At the r²SCAN level, tetragonal Ca₂Ir₄ZnGa₃ [No. 115] shows a worst-axis resistivity scaling figure of merit ρ0 × λ of 40.2 ×10⁻¹⁶ Ω m².
According to r²SCAN, monoclinic Sn₃P₄ [No. 12] has a worst-axis resistivity scaling figure of merit ρ0 × λ of 99.6 ×10⁻¹⁶ Ω m².
According to r²SCAN, trigonal RbCaRu₂O₈ [No. 164] has a worst-axis resistivity scaling figure of merit ρ0 × λ of 195 ×10⁻¹⁶ Ω m² and a transport spin polarization Pt of 100 %.
At the r²SCAN level, LaScPt2Al [I-4m2] shows a worst-axis resistivity scaling figure of merit ρ0 × λ of 32.4 ×10⁻¹⁶ Ω m².